heazlewoodite-type Ni₃Se₂ was studied in DFT-r2SCAN, where its heat capacity at 50 K and constant volume equals 25.5 J/(mol K), its heat capacity at 100 K and constant volume equals 71.0 J/(mol K), its heat capacity at 200 K and constant volume equals 106.5 J/(mol K), its heat capacity at 298 K and constant volume equals 116.0 J/(mol K), its heat capacity at 600 K and constant volume equals 122.5 J/(mol K) and its heat capacity at 1000 K and constant volume equals 124.0 J/(mol K).

Within DFT-r2SCAN, Ba₆Ca₂RuIr₃O₁₈ [Cm, monoclinic] is found to have a heat capacity at 50 K and constant volume of 168 J/(mol K), a heat capacity at 100 K and constant volume of 327 J/(mol K), a heat capacity at 200 K and constant volume of 519 J/(mol K), a heat capacity at 298 K and constant volume of 615 J/(mol K), a heat capacity at 600 K and constant volume of 708 J/(mol K) and a heat capacity at 1000 K and constant volume of 732 J/(mol K).

K(HF)(H₂PO₄) [P2₁/c, monoclinic] was studied in DFT-r2SCAN, where its heat capacity at 50 K and constant volume equals 40 J/(mol K), its heat capacity at 100 K and constant volume equals 74 J/(mol K), its heat capacity at 200 K and constant volume equals 110 J/(mol K), its heat capacity at 298 K and constant volume equals 136 J/(mol K), its heat capacity at 600 K and constant volume equals 187 J/(mol K) and its heat capacity at 1000 K and constant volume equals 216 J/(mol K).

InAlWO₆ [P3̄1c, trigonal] was studied in DFT-r2SCAN, where its heat capacity at 50 K and constant volume equals 19.8 J/(mol K), its heat capacity at 100 K and constant volume equals 55.8 J/(mol K), its heat capacity at 200 K and constant volume equals 119.7 J/(mol K), its heat capacity at 298 K and constant volume equals 160.2 J/(mol K), its heat capacity at 600 K and constant volume equals 203.4 J/(mol K) and its heat capacity at 1000 K and constant volume equals 216.9 J/(mol K).